{"compound": "LaZn3N3", "space_group": "P63/mmc", "method": "HSE06", "theoretical band-gap energy [eV]": 1.89}